DFT results

Calculations on tetragonal FeNi5Pd2 (I4/mmm) with r²SCAN yield a hull distance of 44 meV/atom, a cohesion energy of 4.56 eV per atom, a density of states at the Fermi energy of 0.61 per eV per atom, an unenhanced Sommerfeld coefficient γ of 11.44 mJ/(mol K²) and a crystal density of 9.83 g/cm^3.

Calculations on orthorhombic CaMg6Al (Amm2) with r²SCAN yield a hull distance of 96 meV/atom, a cohesion energy of 1.99 eV per atom, a density of states at the Fermi energy of 0.45 per eV per atom, an unenhanced Sommerfeld coefficient γ of 8.40 mJ/(mol K²) and a crystal density of 1.86 g/cm^3.

With r²SCAN, we obtain for orthorhombic LuTc4Ge2 (Cmmm) a hull distance of 0.0 meV/atom, a cohesion energy of 5.69 eV per atom, a density of states at the Fermi energy of 0.75 per eV per atom, an unenhanced Sommerfeld coefficient γ of 12.39 mJ/(mol K²) and a crystal density of 10.07 g/cm^3.

Calculations on a-Hf0.7Ta0.16Si0.14O2.08 with r²SCAN+rVV10 (remark: a learned potential made the glass) yield a vibrational entropy at 300 K of 2.30 k_B per atom and a phonon zero-point energy of 73.8 meV/atom.